Crystal; Space group; Functional; CIE L*; a*; CIELAB yellow-blue coordinate b*; CIELAB chroma
Ir3Nb12Ta; Pmmm; r²SCAN; 85; -1; 2; 2
NbTaB3; Cmcm; r²SCAN; 79; 2; 4; 4